Simulation summary

Q: What does r2SCAN meta-GGA give for Cu2 Ni3 Si2 in R-3m, No. 166?
A: The principal EFG component V_zz at the Cu site is -3.16 ×10²¹ V/m², the η of the EFG at Cu is 0.00, the magnitude of e²qQ/h at the Cu site is 16.8 MHz, the highest nuclear quadrupole resonance frequency of copper is 8.42 MHz, the principal EFG component V_zz at the Si site is 4.44 ×10²¹ V/m² and the η of the EFG at Si is 0.00.

Task: estimate the r2SCAN meta-GGA result for As2 Sn2 Ti5 in Cmce, No. 64.
Answer: principal EFG component V_zz at the Sn site 17.4 ×10²¹ V/m², η of the EFG at Sn 0.77, principal EFG component V_zz at the As site -3.02 ×10²¹ V/m², η of the EFG at As 0.97, magnitude of e²qQ/h at the As site 22.7 MHz and highest nuclear quadrupole resonance frequency of arsenic 13.0 MHz

Q: What does r2SCAN meta-GGA give for Au2 Rh1 Sc3 in P4/mmm, No. 123?
A: The principal EFG component V_zz at the Rh site is -1.29 ×10²¹ V/m² and the η of the EFG at Rh is 0.00.

Q: What does r²SCAN+rVV10 give for Ca1 Cl4 Rb1 Tl1 in I4mm, No. 107?
A: The principal EFG component V_zz at the Ca site is -0.014 ×10²¹ V/m², the η of the EFG at Ca is 0.00, the magnitude of e²qQ/h at the Ca site is 0.014 MHz and the highest nuclear quadrupole resonance frequency of calcium is 0.003 MHz.

Task: estimate the r2SCAN meta-GGA result for Ba5B4TeO14 in P4/mnc.
Answer: principal EFG component V_zz at the B site 2.63 ×10²¹ V/m², η of the EFG at B 0.56, magnitude of e²qQ/h at the B site 2.58 MHz, highest nuclear quadrupole resonance frequency of boron 1.35 MHz, principal EFG component V_zz at the Te site -26.4 ×10²¹ V/m² and η of the EFG at Te 0.00

Task: estimate the r2SCAN meta-GGA result for Ba2 Mg3 Sr1 in P4/mmm, No. 123.
Answer: principal EFG component V_zz at the Ba site -1.55 ×10²¹ V/m², η of the EFG at Ba 0.00, magnitude of e²qQ/h at the Ba site 8.83 MHz, highest nuclear quadrupole resonance frequency of barium 4.42 MHz, principal EFG component V_zz at the Sr site 1.56 ×10²¹ V/m² and η of the EFG at Sr 0.00

Q: What does r2SCAN meta-GGA give for Ga1 Ti1 Zr1 in P6_3/mmc, No. 194?
A: The principal EFG component V_zz at the Zr site is 2.72 ×10²¹ V/m², the η of the EFG at Zr is 0.00, the magnitude of e²qQ/h at the Zr site is 11.6 MHz, the highest nuclear quadrupole resonance frequency of zirconium is 3.47 MHz, the principal EFG component V_zz at the Ti site is 4.78 ×10²¹ V/m² and the η of the EFG at Ti is 0.00.

Q: What does r2SCAN meta-GGA give for K4 Mo4 O16 Th1 in I4_1/a, No. 88?
A: The principal EFG component V_zz at the K site is 2.29 ×10²¹ V/m², the η of the EFG at K is 0.58, the magnitude of e²qQ/h at the K site is 3.34 MHz, the highest nuclear quadrupole resonance frequency of potassium is 1.76 MHz, the principal EFG component V_zz at the Th site is -26.4 ×10²¹ V/m² and the η of the EFG at Th is 0.00.

Q: What does r2SCAN meta-GGA give for Ca1 La2 Pd3 in P4/mmm, No. 123?
A: The principal EFG component V_zz at the Ca site is 1.01 ×10²¹ V/m², the η of the EFG at Ca is 0.00, the magnitude of e²qQ/h at the Ca site is 0.995 MHz, the highest nuclear quadrupole resonance frequency of calcium is 0.213 MHz, the principal EFG component V_zz at the La site is -2.37 ×10²¹ V/m² and the η of the EFG at La is 0.00.

Task: estimate the r2SCAN meta-GGA result for Ti3CP in Cmcm.
Answer: principal EFG component V_zz at the C site -0.49 ×10²¹ V/m², η of the EFG at C 0.57, principal EFG component V_zz at the P site -2.03 ×10²¹ V/m² and η of the EFG at P 0.04

Q: What does r2SCAN meta-GGA give for Al4 Ca2 Ga1 Pt3 in P-4m2, No. 115?
A: The principal EFG component V_zz at the Ca site is 1.64 ×10²¹ V/m², the η of the EFG at Ca is 0.27, the magnitude of e²qQ/h at the Ca site is 1.61 MHz, the highest nuclear quadrupole resonance frequency of calcium is 0.343 MHz, the principal EFG component V_zz at the Ga site is -4.81 ×10²¹ V/m² and the η of the EFG at Ga is 0.00.

Q: What does r2SCAN meta-GGA give for Ag1 Au4 V1 in Pmmm, No. 47?
A: The principal EFG component V_zz at the V site is -0.86 ×10²¹ V/m², the magnitude of e²qQ/h at the V site is 1.08 MHz, the highest nuclear quadrupole resonance frequency of vanadium is 0.208 MHz, the principal EFG component V_zz at the Ag site is 1.27 ×10²¹ V/m² and the η of the EFG at Ag is 0.99.

Q: What does r2SCAN meta-GGA give for Au1 Ga2 Pd2 in P4/mbm, No. 127?
A: The principal EFG component V_zz at the Pd site is -2.50 ×10²¹ V/m², the η of the EFG at Pd is 0.68, the magnitude of e²qQ/h at the Pd site is 39.8 MHz, the highest nuclear quadrupole resonance frequency of palladium is 11.1 MHz, the principal EFG component V_zz at the Ga site is -3.40 ×10²¹ V/m² and the η of the EFG at Ga is 0.45.

Q: What does r²SCAN+rVV10 give for Sn5TeSe5 in C2/m?
A: The principal EFG component V_zz at the Te site is -12.7 ×10²¹ V/m² and the η of the EFG at Te is 0.72.

Task: estimate the r2SCAN meta-GGA result for Mg1 N2 Zr1 in R-3m, No. 166.
Answer: principal EFG component V_zz at the Mg site 0.00 ×10²¹ V/m², principal EFG component V_zz at the Zr site 2.07 ×10²¹ V/m², η of the EFG at Zr 0.00, magnitude of e²qQ/h at the Zr site 8.79 MHz, highest nuclear quadrupole resonance frequency of zirconium 2.64 MHz and principal EFG component V_zz at the N site 0.172 ×10²¹ V/m²

Task: estimate the r2SCAN meta-GGA result for LaRhSn in C2/m.
Answer: principal EFG component V_zz at the Sn site -16.0 ×10²¹ V/m² and η of the EFG at Sn 0.75